At the r2SCAN+rVV10 level, C20H10O18Sm2 (P-1) shows a volume of 10.2 Å³/atom. At the GGA-PBEsol level, V2PtC (R3m) shows a bulk modulus of 264 GPa. At the r²SCAN level, BaPd2In2Ga (P4/mmm) shows an interband ε2 (0.5 eV) of 34, an interband ε2 (0.75 eV) of 34, an interband ε2 (1 eV) of 37, an interband ε2 (1.25 eV) of 20, an interband ε2 (1.5 eV) of 15 and an interband ε2 (2 eV) of 21. According to r²SCAN, Pb2SiS4 (P2_1/c) has an energy above hull of 5 meV/atom, a cohesive energy of 3.91 eV/atom, a density of 5.24 g/cm³ and a formation energy with spin-orbit coupling of -0.679 eV/atom. Measurements on Pb2SiS4 (P21/c) find a density of 5.51 g/cm³ (monoclinic, calculated from X-ray cell). At the WC level, SnS (I4/m) shows a calculated band gap of 0.66 eV. When SnS (phase not stated) is measured, the band gap is 1.1 eV (indirect, bulk). According to r²SCAN, L12-ordered CoPt3 has an energy of the cheapest swap of two unlike atoms of 0.56 eV. At the r²SCAN level, YMg4Rh5 (P4/mmm) shows an absorption of a small sphere in water (400 to 700 nm) of 24 μm²/μm³ and an absorption of a small sphere in water (700 to 1350 nm) of 5.9 μm²/μm³. At the r2SCAN+SOC level, RuPd3 (Pm-3m) shows a density of states within about 0.2 eV of the Fermi level of 1.449 states/eV per atom. At the mBJ level, MgAlInS2Te2 (C2) (remark: doubtful) shows a mean electron mass of 0.34 m_e. At the r2SCAN+rVV10 with HSE06 band edges level, RuAl(111) on top of SnS2(0001) (remark: this method failed a lab check: a barrier's change between two metals on one substrate) shows an electron barrier of 0.140 eV and a hole barrier of 2.14 eV. According to r²SCAN, Sr2ScO3 (Immm) has a density of 5.06 g/cm³, an energy above competing phases of 211 meV/atom, a cohesive energy of 5.60 eV/atom and a states at Fermi level of 0.27 per eV per atom. According to r²SCAN, FeCo5Ga2 (I4/mmm) has a shear modulus of 92 GPa and a Young's modulus of 235 GPa. At the HSE level, KHg5Cl11 (C2/m) shows a calculated least direct gap of 4.18 eV, a calculated band gap with spin-orbit coupling of 3.86 eV and a calculated least direct gap with spin-orbit coupling of 4.16 eV. According to DSH, SiSe2 (Ibam) (pressurized to 6 GPa) has a calculated band gap of 2.28 eV. When SiSe2 (phase not stated) at ambient pressure is measured, the band gap is 2.4 eV. At the r²SCAN level, InGa2NSb2 (Cm) shows a volume of 23.4 Å³/atom. At the r²SCAN level, PdAu2F8 (P2_1/c) shows an electrons per atom (filled shells, Pd 4d) of 8.2, a band centre from the valence band top (filled shells, Pd 4d) of -1.54 eV, an electrons per atom (filled shells, Au 5d) of 8.7, a band centre from the valence band top (filled shells, Au 5d) of -3.15 eV, an electrons per atom (filled shells, F 2p) of 5.6 and a band centre from the valence band top (filled shells, F 2p) of -3.61 eV. At the r²SCAN level, Sc5Sn3P (P63/mcm) shows a resistivity times mean free path along worst axis of 68.4 ×10⁻¹⁶ Ω m². At the rVV10 level, InSb5Te9 (P3m1) shows a lowest optical phonon at the zone centre (negative if imaginary) of 14.35 cm⁻¹. At the GGA-PBEsol level, Li3ScAs2 (P-3m1) shows a lowest optical phonon at the zone centre (negative if imaginary) of 133.6 cm⁻¹. At the r²SCAN level, TiMo5Al2 (P-4m2) shows a density of states within about 0.4 eV of the Fermi level of 0.598 states/eV per atom. At the r²SCAN level, CaCu4In (F-43m) shows an interband ε2 (3 eV) of 9.4 and an interband ε2 (5 eV) of 4.3. According to HSE, ScBiO3 (Cc) ((001) in-plane biaxial strain of +3%) has a calculated band gap of 4.10 eV. At the r2SCAN with HSE06 band edges level, a Ti2N/SiGe(100) Schottky junction (remark: this method failed its lab check) shows an electron barrier of 0.65 eV and a hole barrier of 0.38 eV. According to r²SCAN, Zr3NiAl3Si2 (P-62m) has a states at the Fermi level of 0.56 per eV per atom.